{"formula": "Ge20P10Te18Se52 glass", "xc": "r²SCAN", "remark": "a learned potential made the glass", "static dielectric constant": 10.2}
{"formula": "monoclinic CaCrLaO6Sn", "sg": "Pc", "xc": "r²SCAN+U", "remark": "without LO-TO splitting", "highest zone-center phonon frequency [cm⁻¹]": 718}
{"formula": "monoclinic BiGaGeTe4", "sg": "C2/m", "case": "2D sheet, thickness 1 layer", "xc": "rVV10", "remark": "doubtful: the cells may differ in a second way, such as a distortion that only some of them made, so their differences needn't come from the stated change", "cleavage energy [J/m²]": 0.43}
{"formula": "cubic AgAuInPd", "sg": "F-43m", "xc": "r²SCAN", "formation energy [eV per atom]": -0.28}
{"formula": "monoclinic Al2BiInS6", "sg": "C2/c", "xc": "r²SCAN+SOC", "undoped Seebeck coefficient with scattering by density of states (900 K) [μV/K]": -138}
{"formula": "stannite Cu2HgSe4Sn", "sg": "I-42m", "case": "-1.2% isotropic strain within the (001) plane", "xc": "HSE", "calculated band gap [eV]": 0.34, "observed": "unstrained Cu2HgSe4Sn (tetragonal, I-42m): band gap = 0.17 eV"}
{"formula": "hexagonal O14Sr5V3", "sg": "P63/m", "xc": "r²SCAN", "energy above hull [meV/atom]": 0.0, "cohesive energy [eV/atom]": 5.79, "density [g/cm³]": 4.17}
{"formula": "tetragonal Bi3C2Y6", "sg": "I4/mmm", "xc": "r²SCAN+rVV10", "elastic constant (C11) [GPa]": 126, "elastic constant (C12) [GPa]": 52.6, "elastic constant (C13) [GPa]": 34.6, "elastic constant (C33) [GPa]": 118, "elastic constant (C44) [GPa]": 28.8, "elastic constant (C66) [GPa]": 58.2}
{"formula": "monoclinic C2O2Rb", "sg": "C2/m", "xc": "r²SCAN", "remark": "without LO-TO splitting", "highest zone-center phonon frequency [cm⁻¹]": 1796}
{"formula": "monoclinic Ga3Rh4Sc2", "sg": "C2/m", "xc": "r²SCAN", "reflectance (450 nm) [%]": 44, "reflectance (550 nm) [%]": 48, "reflectance (633 nm) [%]": 53, "reflectance (650 nm) [%]": 54}
{"formula": "tetragonal zircon BiO4V", "sg": "I41/amd", "xc": "GGA-PBEsol", "bulk modulus [GPa]": 121, "observed": "BiO4V (C2/c): bulk modulus = 150 GPa"}
{"formula": "Ta (110) bonded to zinc blende-type SiC (110)", "xc": "r²SCAN+rVV10 with HSE06 band edges", "electron barrier [eV]": 0.53, "observed": "Ta on SiC (4H): Schottky barrier for electrons = 1.1 eV (film, (0001) face, n-type, I-V)"}
{"formula": "monoclinic F2N2Ra3Sr", "sg": "Cm", "xc": "r²SCAN", "volume [Å³ per atom]": 23.6}
{"formula": "RhGa4Al", "sg": "I4/mcm", "xc": "r²SCAN", "plasma frequency [eV]": 4.01, "rms Fermi velocity [×10⁵ m/s]": 4.99, "resistivity times mean free path [×10⁻¹⁶ Ω m²]": 16.5, "lowest plasma frequency [eV]": 3.56, "highest plasma frequency [eV]": 4.79, "resistivity times mean free path along best axis [×10⁻¹⁶ Ω m²]": 12.0}
{"formula": "triclinic B4Cs4Pb4Se13", "sg": "P1", "case": "spin-restricted", "xc": "r²SCAN+rVV10", "formation energy [eV per atom]": -0.69}
{"formula": "TlThSe2Cl", "sg": "P21/m", "xc": "HSE", "calculated band gap [eV]": 2.67}
{"formula": "BiGa2Te4", "sg": "I4/m", "xc": "r²SCAN+rVV10", "electron mass (in the ab plane) [m_e]": 0.58, "electron mass (along c) [m_e]": 1.1}
{"formula": "GaN", "case": "nearest-neighbor F_i–As_N pair", "xc": "HSE", "remark": "As_N–F_i can rearrange into a lower defect", "net spin moment (charge -1) [μB]": 0}
{"formula": "monoclinic Mo3O19V4", "sg": "P21/m", "xc": "HSE", "calculated band gap [eV]": 3.07}
{"formula": "HfSiO4", "sg": "I41/amd", "case": "interstitial N", "xc": "r²SCAN with HSE06 band edges", "transition level above valence band (-1/-3) [eV]": 4.75, "transition level below conduction band (-1/-3) [eV]": 2.50}
{"formula": "tetragonal ordered CaPd2Ge0.5Si1.5", "sg": "P-4m2", "xc": "r²SCAN", "interband ε2 (3 eV)": 4.1, "interband ε2 (5 eV)": 6.4}
{"formula": "GeSi5C6", "sg": "P31m", "case": "on the lattice of SnSi5C6", "xc": "HSE", "calculated band gap [eV]": 3.33}
{"formula": "tetragonal Cu2MnSiTe4", "sg": "I-42m", "xc": "r²SCAN+rVV10 and PBEsol+U", "remark": "signs depend on the cell's orientation", "piezoelectric stress coefficient (e14) [C/m²]": 0.05, "piezoelectric stress coefficient (e36) [C/m²]": 0.03}
{"formula": "tetragonal InTaZr2", "sg": "P4/mmm", "xc": "r²SCAN", "permittivity at 633 nm (ε1)": 6.1, "permittivity at 633 nm (ε2)": 19}